When tetragonal Sn4Rh in I41/acd, no. 142 is calculated with r²SCAN, the unit cell volume is 928.8 Å³ and the number of formula units Z is 8.